| Compound | Space group | Functional | Remark | Enthalpy of formation [eV atom⁻¹] |
|---|---|---|---|---|
| hexagonal B<sub>6</sub>Mo<sub>2</sub>Sc | P6/mmm, #191 | HSE06 | doubtful: it includes the strain energy of another functional's geometry | -0.59 |
| trigonal Cd<sub>4</sub>Se<sub>5</sub>TeZn<sub>2</sub> | P3m1, #156 | PBEsol | - | -0.52 |
| A15 AuTa<sub>3</sub> | - | HSE06 | - | -0.05 |
| cubic F<sub>3</sub>Mn<sub>2</sub>N | F-43m, #216 | r²SCAN+U+rVV10 | - | -1.71 |
| hexagonal Cu<sub>2</sub>Hf | P6/mmm, #191 | PET-OMat-S (machine-learned potential) | - | -0.15 |
| cubic IrSn | Pm-3m, #221 | PET-OMAD-S (machine-learned potential) | - | 0.07 |
| Ba3Sr3Te2Se4 | C2 | optB88-vdW | - | -2.19 |
| SrMg5N2Sb2 | I4/mmm | HSE06 | - | -0.68 |
| monoclinic In<sub>4</sub>O<sub>5</sub>Te | C2/m, #12 | r²SCAN | - | -1.18 |
| hexagonal Bi<sub>2</sub>FeNb<sub>6</sub> | P-62m, #189 | LDA | doubtful: it includes the strain energy of another functional's geometry | 0.08 |
| monoclinic Br<sub>4</sub>CsOV | C2, #5 | WC | - | -1.47 |
| monoclinic AlCuSTe | Cc, #9 | r²SCAN | - | -0.65 |